1. Hf₄TeSe₇ in P3m1: r2SCAN+rVV10 net moment m per formula unit 0.00 Bohr magnetons
2. Cu₅Al₂B₃S₁₀ in C222: PBE net moment m per formula unit 0.00 Bohr magnetons
3. RhNi₃ in I4/mmm: optB86b-vdW net moment m per formula unit 2.57 Bohr magnetons
4. TiCu₃Al₂ in P4/mmm: PBEsol (remark: another spin order may be lower) net moment m per formula unit 0.72 Bohr magnetons
5. low-temperature chromic iodide: HSE06+D3(BJ) net moment m per formula unit 3.0 Bohr magnetons
6. Gd₂CdS₄ in Fd3̄m: PBE net moment m per formula unit 0.00 Bohr magnetons
7. Mn₂FeCoC₄ in I4̄: HSE06 (remark: another spin order may be lower) net moment m per formula unit 5.41 Bohr magnetons
8. CuMg11Ni12O24 in P-1: r2SCAN+U net moment m per formula unit 0.00 Bohr magnetons
9. Mo₂BrF₅ in I4₁md: r2SCAN+U net moment m per formula unit 0.00 Bohr magnetons
10. RuFe in R3̄m: PBEsol (remark: not the ground state) net moment m per formula unit 1.45 Bohr magnetons
11. K8Tl3Nb2O6F9 in I4/mmm: r²SCAN net moment m per formula unit 0.00 Bohr magnetons
12. Rh₃Si₄ in Pnma: r²SCAN net moment m per formula unit 0.00 Bohr magnetons
13. Ca₂Ge (dicalcium germanide) in Fm3̄m: r2SCAN+rVV10 net moment m per formula unit 0.00 Bohr magnetons
14. Y₉Al₅S₂₁ in R3: HSE06 net moment m per formula unit 0.00 Bohr magnetons
15. TlZnMoO4(OH) in Pnma: r2SCAN+rVV10 net moment m per formula unit 0.00 Bohr magnetons
16. MnPdS₂ in R3̄m: HSE06 (remark: other calculations of this phase find no net moment) net moment m per formula unit 2.99 Bohr magnetons
17. YGaSe2 in R-3m: r2SCAN+D4 net moment m per formula unit 0.00 Bohr magnetons
18. Zr₆Ge₂Si₉P in Cmcm: r²SCAN net moment m per formula unit 0.00 Bohr magnetons
19. cubic Laves phase GdPt₂: r²SCAN net moment m per formula unit 0.00 Bohr magnetons
20. KScPuCl₆ in P3̄1c: r2SCAN+rVV10 net moment m per formula unit 6.00 Bohr magnetons
21. Cu₂Se₃ in C2/m: r2SCAN+rVV10 net moment m per formula unit 0.00 Bohr magnetons
22. Ba₃Zn₂P₄ in C2/m: r2SCAN+rVV10 net moment m per formula unit 0.00 Bohr magnetons
23. MnInAl2 in I4/mmm: LDA (remark: other calculations of this phase find no net moment) net moment m per formula unit 2.28 Bohr magnetons
24. Ho3Hf5Os8 in Pm-3m: r²SCAN (remark: 4f moments left out) net moment m per formula unit 0.00 Bohr magnetons
25. Li2Ni2SnO6 in Cmce: PBE+U (remark: another spin order may be lower) net moment m per formula unit 2.00 Bohr magnetons
26. Y₂Zn₁₅Ga₂ in R3̄m: r²SCAN net moment m per formula unit 0.00 Bohr magnetons
27. Ba₂Sr₆Ti₅Re₃O₂₄ in C2/m: r2SCAN+U net moment m per formula unit 0.00 Bohr magnetons
28. ThRuSi2 in Cmcm: r²SCAN net moment m per formula unit 0.00 Bohr magnetons
29. PdSnF6 in R-3: PBE net moment m per formula unit 0.00 Bohr magnetons
30. Ta₂W₄Mo₃ in I4mm: r²SCAN net moment m per formula unit 0.00 Bohr magnetons
31. CuSiO3 in Pmma: PBE+D3(BJ) (remark: not the ground state) net moment m per formula unit 1.0 Bohr magnetons
32. cubic Sr₂NiIrO₆: r²SCAN net moment m per formula unit 5.0 Bohr magnetons